Calculated properties

Boltzmann equation in r2SCAN+U, with Ba's mass set to 24 predicts that triclinic BaCr₂(P₂O₇)₂ (space group P-1) (temperature: 600, mass of: Ba, mass: 24.0) (remark: without scattering by spins) has a lattice thermal conductivity along b at 600 K by the Boltzmann equation in r2SCAN+U, with one element's mass changed of 3.44 W/(m K) and a lattice thermal conductivity along c at 600 K by the Boltzmann equation in r2SCAN+U, with one element's mass changed of 3.60 W/(m K).